DFT results

Calculations on a random alloy of Fe0.75La0.25Pd3 [Pm-3m] with r²SCAN yield an average magnitude of the local Fe spin moment (atomic spheres) of 3.61 Bohr magnetons and an average magnitude of the local Pd spin moment (atomic spheres) of 0.25 Bohr magnetons.

With r2SCAN+rVV10, we obtain for rhombohedral bismuth scandium selenide (BiScSe$_3$) [R3m, no. 160] an average net Bader charge per Bi atom of 1.09 e, an average net Bader charge per Sc atom of 1.79 e and an average net Bader charge per Se atom of -0.96 e.

Calculations on electron carriers in rhombohedral CdAl$_4$P$_4$Se [R3m, no. 160] with HSE06 + SOC yield a maximum PF/τ at 300 K of 8.8 ×10¹⁰ W/(m K² s), a maximum PF/τ at 600 K of 22 ×10¹⁰ W/(m K² s) and a maximum PF/τ at 900 K of 35 ×10¹⁰ W/(m K² s).

Calculations on orthorhombic CaNi$_2$GeN [Cmcm, no. 63] with r²SCAN yield a magnetic moment on the nickel atom of 0.24 Bohr magnetons and a magnetic moment on the nitrogen atom of 0.21 Bohr magnetons.

Calculations on monoclinic Sn$_2$GeS$_4$ [Cm, no. 8] with r2SCAN+rVV10 yield an energy above the convex hull of 85 meV atom⁻¹, a cohesive energy (E$_{coh}$) of 3.72 eV/atom, a ρ$_{calc}$ of 3.88 g/cm³ and a SOC-corrected formation energy of -0.381 eV/atom.

Calculations on tetragonal Fe-Co-Al compound FeCo$_4$Al$_5$ [P4/mmm, no. 123] with r²SCAN yield a bulk modulus K of 165 GPa.

With PBEsol, we obtain for monoclinic Sn$_2$PN$_3$ [P2$_1$, no. 4] (remark: doubtful: the cell and its end members may not have kept one structure) an energy relative to the composition-weighted average of SnN$_2$ and SnP$_2$ in their Pa$\bar{3}$ forms of 125.6 meV atom⁻¹.

Calculations on rhombohedral zirconium niobium carbide (Zr$_3$NbC$_4$) [R$\bar{3}$m, no. 166] with r²SCAN yield an interband imaginary permittivity ε″ at 0.5 eV of 41, an interband imaginary permittivity ε″ at 0.75 eV of 20, an interband imaginary permittivity ε″ at 1 eV of 13, an interband imaginary permittivity ε″ at 1.25 eV of 10, an interband imaginary permittivity ε″ at 1.5 eV of 9.8 and an interband imaginary permittivity ε″ at 2 eV of 13.

Calculations on hexagonal AlTiSiN(11$\bar{2}$0) surface [P6$_3$mc, no. 186] (7.1 Å thin film) with PBEsol (remark: doubtful: a label or description may not fit the structure that was computed) yield a work function Φ of 3.61 eV.

With r²SCAN, we obtain for tetragonal Sc-Hf-Ga compound ScHf$_2$Ga$_2$ [P4/mbm, no. 127] a 4p-projected electron count per Ga site in the occupied bands of 2.5 and a centre of gravity of the occupied Ga 4p states with respect to the Fermi energy of -2.44 eV.

Calculations on the point defect $\mathrm{Cu_{i}}$ in monoclinic yttrium copper selenide (YCuSe$_2$) [C2/m, no. 12] with r2SCAN with HSE06 band edges yield an E(+/0) - E$_{VBM}$ of 1.91 eV and an E$_{CBM}$ - E(+/0) of 0.06 eV.

Calculations on rhombohedral samarium iridium oxide (Sm$_6$IrO$_{12}$) [R$\bar{3}$, no. 148] with r²SCAN yield an electron density-of-states effective mass of 14 m_e, an effective density of states at the conduction band edge at 300 K of 1.3e+21 cm⁻³, an E(next same-spin CB) − E(lowest CB) of 0.01 eV, a valence-band hole effective mass of 5.5 m_e, a density of states effective mass of holes of 6.0 m_e and an effective density of states in the valence band at 300 K of 3.7e+20 cm⁻³.

Calculations on cubic Laves phase CaIr$_2$ with r²SCAN yield a bulk modulus K of 181 GPa.

With r2SCAN+rVV10 shifted to the HSE06 gap, we obtain for monoclinic cesium mercury chloride (Cs$_2$Hg$_3$Cl$_8$) [C2/m, no. 12] a refractive index n at 29° from [100] (λ = 589 nm) of 1.70, a refractive index along the b axis at 589 nm of 1.77 and a RI at 589 nm (45° from the c axis) of 1.89.

With r2SCAN+U, we obtain for rhombohedral radium lutetium manganese oxide (Ra$_4$LuMn$_3$O$_{12}$) [R$\bar{3}$m, no. 166] an average net Bader charge per Ra atom of 1.65 e, an average net Bader charge per Lu atom of 2.19 e, an average net Bader charge per Mn atom of 1.97 e and an average net Bader charge per O atom of -1.22 e.

Calculations on MgHf2Ir3 [P4/mmm] with r²SCAN yield an average net Bader charge per Mg atom of 1.62 e, an average net Bader charge per Hf atom of 1.81 e and an average net Bader charge per Ir atom of -1.74 e.